Simulation summary

GdSi (#62) by RPBE (remark: in its own antiferromagnetic order) → total magnetic moment 0.00 μB/formula unit
LiScGeO$_4$ (#74) by DFT (PBE) → total magnetic moment 0.00 μB/formula unit
CrTiN$_2$ (#166) by r2SCAN meta-GGA → total magnetic moment 2.03 μB/formula unit
Mg$_4$W$_3$TeO$_{16}$ (#3) by HSE06 hybrid DFT → total magnetic moment 0.00 μB/formula unit
Cs$_2$Zr$_2$O$_5$ (#12) by r2SCAN meta-GGA → total magnetic moment 0.00 μB/formula unit
Sc$_3$AlBr$_3$ (#221) by DFT (PBEsol) → total magnetic moment 0.00 μB/formula unit
Ag$_2$CdSiTe$_4$ (#7) by HSE06 hybrid DFT → total magnetic moment 0.00 μB/formula unit
AgNiF$_4$ (#119) by r2SCAN+U → total magnetic moment 0.00 μB/formula unit
NaCrS$_2$ (#164) by DFT-LDA (remark: other calculations of this phase find no net moment) → total magnetic moment 3.00 μB/formula unit
Gd$_9$ZnGa$_2$ (#65) by HISS (remark: another spin order may be lower) → total magnetic moment 72.69 μB/formula unit
Ir$_3$Co$_5$Si$_8$ (#8) by optB88-vdW → total magnetic moment 0.47 μB/formula unit
CsV$_6$Sn$_2$Sb$_4$ (#12) by r2SCAN+rVV10 → total magnetic moment 0.00 μB/formula unit
CrMn4Co10Ga5 (R-3m) by r2SCAN meta-GGA → total magnetic moment 0.00 μB/formula unit
AmOCl (P4/nmm) by HSE06 hybrid DFT → total magnetic moment 6.0 μB/formula unit
ScTi$_2$Al$_5$ (#139) by r2SCAN meta-GGA → total magnetic moment 0.00 μB/formula unit
Hf$_2$Ti$_3$C$_4$ (#12) by r2SCAN meta-GGA → total magnetic moment 0.00 μB/formula unit
Ni2SnO5 (P-1) by r2SCAN+U+rVV10 (remark: the magnetic order is undecided) → total magnetic moment 3.00 μB/formula unit
NiSeO2 (Pm) by r2SCAN+U → total magnetic moment 0.00 μB/formula unit
Ti$_4$As$_2$O$_{11}$ (#15) by r2SCAN meta-GGA → total magnetic moment 0.00 μB/formula unit
Sc$_3$HfC$_3$ (#214) by DFT-LDA (remark: the magnetic order is undecided) → total magnetic moment 0.43 μB/formula unit
Cr$_2$PtCu (#123) by r2SCAN meta-GGA → total magnetic moment 0.00 μB/formula unit
Sr2MnCrO6 (Fm-3m) by r2SCAN+U → total magnetic moment 1.0 μB/formula unit
MoTeO$_6$ (#148) by r2SCAN+rVV10 → total magnetic moment 0.00 μB/formula unit
Li$_{12}$Mg$_4$Pd$_5$Ge$_5$Te$_3$ (#160) by r2SCAN+rVV10 → total magnetic moment 0.00 μB/formula unit
La3AlO (Pm-3m) by r2SCAN+rVV10 → total magnetic moment 0.00 μB/formula unit
ZnScInSe$_4$ (#11) by r2SCAN+rVV10 → total magnetic moment 0.00 μB/formula unit
CaLa$_2$Ga$_2$ (#127) by r2SCAN meta-GGA → total magnetic moment 1.07 μB/formula unit
weberite-type Gd$_3$NbO$_7$ (#63) by r2SCAN+rVV10 (remark: the magnetic order is undecided) → total magnetic moment 0.00 μB/formula unit
Heusler FeCo$_2$Ge by DFT (PBEsol) → total magnetic moment 5.41 μB/formula unit
Ni2CrAl3O8 (R-3m) by DFT (PBEsol) (remark: another spin order may be lower) → total magnetic moment 6.80 μB/formula unit
Mn$_2$FeSn (#216) by LDA (VWN) (remark: another spin order may be lower) → total magnetic moment 7.58 μB/formula unit
CrTiMoO$_6$ (#113) by r2SCAN+U → total magnetic moment 0.00 μB/formula unit